Calculated properties

formula  symmetry  system  functional  remark  result  experiment
NH4Cl  P63mc  -  r2SCAN+rVV10  -  E_hull 40 meV atom⁻¹; cohesive energy 3.24 eV/atom; D_calc 0.90 g/cm^3  NH4Cl (solid, Pm-3m): cohesive energy 1779.4 kJ/mol (298 K), density 1536 kg/m³ (293 K)
SnIn2S2Te2  R3m, No. 160  -  MACE-MPA-0 (machine-learned potential)  doubtful: it includes the strain energy of another functional's geometry  E_form -0.3 eV/atom  -
ZnP2  P-3m1, No. 164  -  hybrid DFT (HSE06)  -  electronic DOS in a window of about ±0.2 eV centered on the Fermi energy 0.249 states/eV per atom; Fermi velocity averaged over the Fermi surface 10.88 10⁵ m/s  -
zinc-blende GaP  F-43m, No. 216  hydrogen–cadmium defect pair (H_{i}–Cd_{Ga})  hybrid DFT (HSE06)  -  E_bind (positive means attraction) for Cd_{Ga}[-1] + H_{i}[+1] ⇌ (Cd_{Ga}-H_{i})[0] 0.88 eV; E_bind (positive means attraction) for Cd_{Ga}[-1] + H_{i}[-1] ⇌ (Cd_{Ga}-H_{i})[-2] -0.43 eV  -
CsKIn2Pb2  P4mm  +2.25% shear strain between [100] and [001]  r2SCAN+rVV10  -  strain-induced change in total energy 0.281 meV atom⁻¹; shear stress σs 0.111 GPa  -
Ga6B  Pma2, No. 28  -  DFT (r2SCAN)  -  D_calc 5.83 g/cm^3; E_hull (compound itself excluded from the hull) 95 meV atom⁻¹; cohesive energy 3.22 eV/atom; electronic DOS g(EF) 0.17 per eV per atom  -
Y2Co2Ag  Cmmm, No. 65  -  DFT (r2SCAN)  -  slope of ln(magnetic moment) vs. ln(volume) 1.09; bulk modulus (K) 74.6 GPa  -
Ni2B  I4/mcm, No. 140  -  DFT (r2SCAN)  -  reflectivity at 450 nm 60 %; reflectivity at 550 nm 53 %; reflectivity at 633 nm 54 %; reflectivity at 650 nm 54 %  -
VMo2Se2S4  P3m1, No. 156  -  r2SCAN+U+rVV10 and HSE06  -  largest ωLO among the polar modes 465 1/cm  -
HfTi2V  P4/mmm, No. 123  -  DFT (r2SCAN)  -  net spin moment 0.0 μB/atom  -
Cu2CdSiSe4  Pmn21  Hg substituting for Cd, 1 in 4  DFT (LDA)  doubtful: it includes the strain energy of another functional's geometry  substitution energy 0.7 eV  -
AgFeCr2O8  P-3m1, No. 164  -  r2SCAN+U  -  mn* parallel to the (001) plane 1.3 m₀; effective electron mass in the c direction 15 m₀  -